## Ru8Ni [I4/mmm]
HSE results
formation energy: 0.17 eV per atom

## CrAg₂O₂ [P3̄m1, #164]
r²SCAN results
formation energy: -1.33 eV per atom

## GaCuCoMn [F4̄3m, #216]
r²SCAN results
formation energy: -0.17 eV per atom

## NaSr3Ta2O9 [P-3m1]
GGA-PBEsol results
formation energy: -2.75 eV per atom

## AlBe₂MgP₃ [P6₃, #173]
r²SCAN results
formation energy: -0.53 eV per atom

## Re₄Ti₄H [P4/mmm, #123]
r²SCAN results
formation energy: -0.39 eV per atom

## RTP (RbTiO₅P)
r²SCAN+D3 results
formation energy: -2.87 eV per atom

## Bi4GeS7 [Cm]
r²SCAN+rVV10 results
formation energy: -0.38 eV per atom

## RuFeSr₂O₆ [C2/m, #12]
r²SCAN results
formation energy: -2.23 eV per atom

## WRh3 [P63/mmc]
HSE results
formation energy: -0.35 eV per atom

## Ga₆Zr₂Y [P6/mmm, #191]
r²SCAN results
formation energy: -0.62 eV per atom

## ScFe5Ga7 [Imm2]
r²SCAN results
formation energy: -0.25 eV per atom

## Mo₂O₂Br₇Cl [P1, #1]
r²SCAN+rVV10 results
formation energy: -1.15 eV per atom

## Sn₂TiO₄ [P4₂/mbc, #135]
r²SCAN+rVV10 results
formation energy: -2.26 eV per atom

## MnSrF₄ [Cmc2₁, #36]
r²SCAN+U results
formation energy: -3.56 eV per atom

## Pt₃Ta [P2₁/m, #11]
HSE06, corrected for spin-orbit coupling results
formation energy: -0.84 eV per atom